[r²SCAN shifted to the HSE06 gap] K6Be4O(CO3)6 [R-3, #148]: long-wavelength limit of the optical refractive index n∞ = 1.50, high-frequency dielectric constant = 2.24, RI at 589 nm = 1.51, static electronic birefringence = 0.012, birefringence (λ = 589 nm) = 0.012, Abbe value = 70
[r²SCAN+rVV10 shifted to the HSE06 gap] silver copper thorium chloride AgCu2ThCl8 [P-1, #2]: long-wavelength limit of the optical refractive index n∞ = 2.16, high-frequency dielectric constant = 4.69, RI at 589 nm = 1.83, static electronic birefringence = 0.421, birefringence (λ = 589 nm) = 0.170, absorption threshold for vertical transitions at α = 1 μm⁻¹ = 0.98 eV
[r²SCAN shifted to the HSE06 gap + spin-orbit coupling] cesium potassium lithium iodide CsKLiI3 [Cmcm, #63]: long-wavelength limit of the optical refractive index n∞ = 1.76, high-frequency dielectric constant = 3.10, RI at 589 nm = 1.80, static electronic birefringence = 0.004, birefringence (λ = 589 nm) = 0.005, Abbe value = 26
[r²SCAN+rVV10 shifted to the HSE06 gap] rubidium lithium ruthenium chloride RbLiRuCl6 [P312, #149]: long-wavelength limit of the optical refractive index n∞ = 1.91, high-frequency dielectric constant = 3.63, RI at 589 nm = 1.60, static electronic birefringence = 0.084, birefringence (λ = 589 nm) = 0.477, absorption threshold for vertical transitions at α = 1 μm⁻¹ = 1.77 eV
[r²SCAN shifted to the HSE06 gap] Li4CrVTe2O12 [P1]: long-wavelength limit of the optical refractive index n∞ = 2.23, high-frequency dielectric constant = 4.97, RI at 589 nm = 2.49, static electronic birefringence = 0.081, birefringence (λ = 589 nm) = 0.236, absorption threshold for vertical transitions at α = 1 μm⁻¹ = 2.01 eV
[r²SCAN+rVV10 shifted to the HSE06 gap] TlPuGeS3 [P2_1/m, #11]: long-wavelength limit of the optical refractive index n∞ = 2.78, high-frequency dielectric constant = 7.75, RI at 589 nm = 3.17, static electronic birefringence = 0.301, birefringence (λ = 589 nm) = 0.456, absorption threshold for vertical transitions at α = 1 μm⁻¹ = 1.80 eV
[r²SCAN+rVV10 shifted to the HSE06 gap] strontium indium uranium selenide SrIn2USe4 [P2/m, #10]: long-wavelength limit of the optical refractive index n∞ = 2.86, high-frequency dielectric constant = 8.15, RI at 589 nm = 3.19, static electronic birefringence = 0.277, birefringence (λ = 589 nm) = 0.650, absorption threshold for vertical transitions at α = 1 μm⁻¹ = 1.59 eV
[r²SCAN+rVV10 shifted to the HSE06 gap] Sr2PaCl8 [C2/m]: long-wavelength limit of the optical refractive index n∞ = 1.69, high-frequency dielectric constant = 2.87, RI at 589 nm = 1.71, static electronic birefringence = 0.044, birefringence (λ = 589 nm) = 0.048, Abbe value = 48
[r²SCAN shifted to the HSE06 gap] AgHfTeO6 [C2/c]: long-wavelength limit of the optical refractive index n∞ = 2.28, high-frequency dielectric constant = 5.18, RI at 589 nm = 3.16, static electronic birefringence = 0.355, birefringence (λ = 589 nm) = 1.850, absorption threshold for vertical transitions at α = 1 μm⁻¹ = 2.07 eV
[r²SCAN+rVV10 shifted to the HSE06 gap] AlSbO3 [R-3, #148]: long-wavelength limit of the optical refractive index n∞ = 1.91, high-frequency dielectric constant = 3.66, RI at 589 nm = 1.96, static electronic birefringence = 0.099, birefringence (λ = 589 nm) = 0.112, Abbe value = 26
[r²SCAN+rVV10 shifted to the HSE06 gap] C2H7IN6 [Pna2_1, #33]: long-wavelength limit of the optical refractive index n∞ = 1.72, high-frequency dielectric constant = 2.94, RI at 589 nm = 1.75, static electronic birefringence = 0.087, birefringence (λ = 589 nm) = 0.095, Abbe value = 31
[r²SCAN+rVV10 shifted to the HSE06 gap] cesium silver vanadium sulfide Cs2AgVS4 [Fddd, #70]: long-wavelength limit of the optical refractive index n∞ = 2.19, high-frequency dielectric constant = 4.80, RI at 589 nm = 2.40, static electronic birefringence = 0.142, birefringence (λ = 589 nm) = 0.175, absorption threshold for vertical transitions at α = 1 μm⁻¹ = 2.61 eV
[r²SCAN shifted to the HSE06 gap] rubidium potassium neptunium oxide Rb2K3NpO6 [C2/m, #12]: long-wavelength limit of the optical refractive index n∞ = 1.78, high-frequency dielectric constant = 3.18, RI at 589 nm = 1.83, static electronic birefringence = 0.013, birefringence (λ = 589 nm) = 0.016, Abbe value = 23
[r²SCAN shifted to the HSE06 gap] Sr2ScAsO6 [Fm-3m]: long-wavelength limit of the optical refractive index n∞ = 1.93, high-frequency dielectric constant = 3.71, RI at 589 nm = 1.95, Abbe value = 48, absorption threshold for vertical transitions at α = 1 μm⁻¹ = 6.30 eV, computed absorption onset energy minus bandgap = 1.06 eV
[r²SCAN shifted to the HSE06 gap] rubidium mercury iridium oxide Rb2Hg2IrO6 [P-1, #2]: long-wavelength limit of the optical refractive index n∞ = 2.32, high-frequency dielectric constant = 5.40, RI at 589 nm = 3.01, static electronic birefringence = 0.610, birefringence (λ = 589 nm) = 1.542, absorption threshold for vertical transitions at α = 1 μm⁻¹ = 1.97 eV
[r²SCAN+rVV10 shifted to the HSE06 gap] rubidium lithium aluminum chloride Rb2LiAlCl6 [Fm-3m, #225]: long-wavelength limit of the optical refractive index n∞ = 1.71, high-frequency dielectric constant = 2.94, RI at 589 nm = 1.73, Abbe value = 52, absorption threshold for vertical transitions at α = 1 μm⁻¹ = 6.01 eV, computed absorption onset energy minus bandgap = 0.51 eV